Simulation summary

DFT-r2SCAN run on Pt2ZnIn2 [Immm] finished: Pt 5d orbital occupancy per atom = 9.1, mean energy of the filled platinum 5d states measured from the Fermi level = -3.73 eV, Zn 3d orbital occupancy per atom = 10, mean energy of the filled zinc 3d states measured from the Fermi level = -7.66 eV, In 5s orbital occupancy per atom = 1.2, mean energy of the filled indium 5s states measured from the Fermi level = -5.99 eV
DFT (LDA) run on TaMoN2 [Pmm2], Pmm2 atomic arrangement with 33% mixed pairs finished: density of electronic states g(E) within roughly 0.4 eV on either side of the Fermi level = 0.398 states/eV per atom